Simulation summary

r²SCAN predicts that LiLu2Se3 [Immm, no. 71] has a unit cell volume (12 atoms) of 261.7 Å³ and a volume per atom of 21.81 Å³.
GGA-PBEsol predicts that IrNiGe [P4/nmm] has a unit cell volume of 78.18 Å³ and a number of atoms in the cell of 6.
PET-OMAD-S (machine-learned potential) gives ZnIr2Se4 [Fd-3m, no. 227] a unit cell volume (Z = 8) of 1136 Å³.
optB88-vdW gives Na2ZnGe2S6 [Cc, no. 9] a unit cell volume of 1023 Å³ and a number of formula units Z of 4.
PET-MAD-S 1.6+D3(BJ) (machine-learned potential) gives alpha-copper indium diselenide a unit cell volume (16 atoms) of 386.6 Å³.
HISS gives BaAg2ZnSi [Imm2, no. 44] a unit cell volume of 229.7 Å³, a number of formula units Z of 2 and a volume per atom of 22.97 Å³.
r2SCAN+rVV10 predicts that CrZr2AsSe4 [C2/m] has a unit cell volume of 733.8 Å³ and a number of atoms in the cell of 32.
GGA-PBEsol gives YAu5Al2 [I4/mmm, no. 139] a unit cell volume (16 atoms) of 281.4 Å³.
rev-vdW-DF2 predicts that B2NSb [P-6m2, no. 187] has a unit cell volume (4 atoms) of 62.89 Å³.
HSE06+D3(BJ) gives C16H12N8O2 [P-1, no. 2] a unit cell volume of 367.1 Å³ and a number of atoms in the cell of 38.
r²SCAN predicts that Ag6Sn6WSb3Te16 [R-3m, no. 166] has a unit cell volume (hexagonal axes) of 2746 Å³ and a number of atoms in the cell of 96.
r2SCAN+SOC gives Au5Cu3 [P4/mmm] a unit cell volume (8 atoms) of 121.6 Å³.
HSE03 predicts that WMo4 [C2/m] has a unit cell volume (10 atoms) of 155.2 Å³.
r²SCAN gives Tc2Ru5Ir [Amm2, no. 38] a unit cell volume of 219.4 Å³, a number of atoms in the cell of 16 and a volume per atom of 13.71 Å³.
rMS-RPBEl gives Mg2B [C2/m, no. 12] a unit cell volume of 195.7 Å³ and a number of atoms in the cell of 12.
r²SCAN gives Ti3MoC2N2 [P4mm, no. 99] a unit cell volume of 78.94 Å³, a number of atoms in the cell of 8 and a volume per atom of 9.867 Å³.
bond-order (force field) predicts that zinc telluride [F-43m, no. 216] has a unit cell volume (Z = 4) of 219.1 Å³ and a volume per atom of 27.39 Å³.
GGA-PBEsol gives In3NPAs [P3m1, no. 156] a unit cell volume (Z = 1) of 136.1 Å³.
PET-OMat-S (machine-learned potential) predicts that HfMo2VO8 [P-4m2, no. 115] (remark: doubtful: it relaxed to a cell whose proportions differ from the given one's by over 8%) has a unit cell volume (Z = 1) of 157.6 Å³.
r²SCAN predicts that Ba2InSbSe5 [Cmc21, no. 36] has a unit cell volume (Z = 4) of 1102 Å³ and a volume per atom of 30.62 Å³.
r2SCAN+rVV10 predicts that SnTeS4 [P-3m1, no. 164] has a unit cell volume of 142.9 Å³, a number of formula units Z of 1 and a volume per atom of 23.81 Å³.
r²SCAN gives ScPt2B [P6222, no. 180] a unit cell volume of 180.7 Å³ and a number of atoms in the cell of 12.
r2SCAN+rVV10 predicts that WZrSe4 [Cmm2, no. 35] has a unit cell volume of 279.0 Å³ and a number of atoms in the cell of 12.
r²SCAN gives Ba4TeSe3 [Im-3m] a unit cell volume of 532.4 Å³ and a number of atoms in the cell of 16.